amorphous silicon-nitrogen-oxygen (40 at.% Si, 40 at.% N and 20 at.% O), F interstitial (F_{i}), site-averaged by HSE06 hybrid DFT (remark: this method missed its lab check in oxides; a learned potential made the glass; only 1 of 6 sites gave a value) -> ε_vert(0→-1) − E_VBM 2.03 eV, vertical defect level below Ec, charge state 0 to -1 2.59 eV
SrPt2Au10 (space group Fmmm, #69) by r2SCAN meta-GGA -> E_form -0.2 eV per atom
NbPd14Sb (space group P4/mmm, #123) by r2SCAN meta-GGA -> ε2^inter(3 eV) 13, ε2^inter(5 eV) 5.5
GdAg2Si2 (space group I4/mmm, #139) by r2SCAN meta-GGA -> number of electrons in occupied 3p states per Si atom 3.2, EF-referenced center of mass of the occupied Si 3p partial DOS -3.59 eV
CoCrO3 (space group R-3, #148) by r2SCAN+U (remark: without LO-TO splitting) -> top zone-centre optical mode 672 cm^-1
SrCuZn(PO4)2 (space group P-1, #2) by r2SCAN+U -> electric field gradient Vzz at Sr -6.74 ×10²¹ V/m², asymmetry parameter of the electric field gradient at Sr 0.80, modulus of the strontium nuclear quadrupole coupling e²Qq/h 49.7 MHz, position of the highest-frequency peak in the strontium NQR spectrum 7.83 MHz, electric field gradient Vzz at Cu -18.0 ×10²¹ V/m², asymmetry parameter of the electric field gradient at Cu 0.10
Hg3SeTe2 (space group Cc) by HSE03 -> calculated electronic band gap 0.0 eV
Sr2CaSbO6 (space group P21/c, #14) by r2SCAN meta-GGA -> product of resistivity and electron mean free path along the least favourable axis 157 ×10⁻¹⁶ Ω m², spin polarisation of the current -100 %